Computed values

GaAsO₄ (F4̄3m); AM05; mean electronic relative permittivity: 2.316; long-wavelength refractive index (mean over directions): 1.522; birefringence (extraordinary less ordinary index): 0.000
CaRu₂Ge₂ (I4/mmm); r²SCAN; shear modulus: 56.0 GPa; Young's modulus: 144 GPa; Poisson ratio: 0.29; density: 7.13 g/cm³; hydrostatic bulk modulus: 112 GPa; universal anisotropy index: 0.22
Sr4Nb2O9 (P63/m); r²SCAN; elastic constant (C11): 180 GPa; elastic constant (C12): 88.1 GPa; elastic constant (C13): 57.7 GPa; elastic constant (C33): 114 GPa; elastic constant (C44): 41.3 GPa
CsSnI3 (I4/mcm); HSE (remark: without LO-TO splitting); highest zone-center phonon frequency: 112 cm-1